NbPtSn2Te8 [P3m1, No. 156] / PBEsol+DMFT / largest lasting moment of a d shell in the paramagnet 0.431 μB / largest instantaneous moment of a d shell 1.845 μB / mass enhancement of the quasiparticles 1.128
IrRhTa(10-10) surface [P63/mmc, No. 194], 11.4-Å-thick slab / DFT-HSE06 / density of states within about 0.2 eV of the Fermi level 0.468 states/eV per atom